Calculated properties

[GGA-PBEsol] BiLi3Se4 (I4/mmm, #139): volume = 21.1 Å³/atom